When a statistically disordered mixed crystal of Cu$_2$HgSiSeS$_3$ in Pmn2$_1$ is calculated with HSE06, the calculated bowing constant of the band gap is 0.07 eV.